DFT results

At the PET-OMat-S (machine-learned potential) level, ordered PdSe$_{0.5}$S$_{1.5}$ (P$\bar{3}$m1) (remark: doubtful: it includes the strain energy of another functional's geometry) shows a mixing energy relative to PdSe$_{2}$ and PdS$_{2}$ in the P$\bar{3}$m1 structure of 3.281 meV atom⁻¹.